First-principles data

Calculations on sillenite-type Bi₁₂GeO₂₀ with PBE+D3 yield a formation enthalpy of -1.3 eV/atom.
Calculations on Pb₂HgSTeSe [Cm, monoclinic] with DFT (PBEsol) yield a formation enthalpy of -0.3 eV/atom.
Calculations on Y₃VO₆ [R3̄, rhombohedral] with HSE06 hybrid DFT yield a formation enthalpy of -3.5 eV/atom.
With rVV10, we obtain for NbFe2Te3 [P21/m] a formation enthalpy of -0.2 eV/atom.
With DFT (PBEsol), we obtain for GdCo2Ge2 [I4/mmm] a formation enthalpy of -0.7 eV/atom.
Calculations on LiMnTiO₄ [C2/c, monoclinic] with r²SCAN+U yield a formation enthalpy of -2.6 eV/atom.
Calculations on SrRh₂O₄ [Pnma, orthorhombic] with r2SCAN meta-GGA yield a formation enthalpy of -1.6 eV/atom.
With r2SCAN meta-GGA, we obtain for Zr₅RuRh₂ [Pbam, orthorhombic] a formation enthalpy of -0.5 eV/atom.
Calculations on Pd4Pt4Te [I4/mmm] with r2SCAN meta-GGA yield a formation enthalpy of -0.1 eV/atom.
With r²SCAN+rVV10, we obtain for SrHAt [P4/nmm, tetragonal] a formation enthalpy of -1.2 eV/atom.
Calculations on BiMgO₃ [Pnma, orthorhombic] with r2SCAN meta-GGA yield a formation enthalpy of -1.8 eV/atom.
Calculations on Cs2CaCdI6 [P-3m1] with r²SCAN+rVV10 yield a formation enthalpy of -1.5 eV/atom.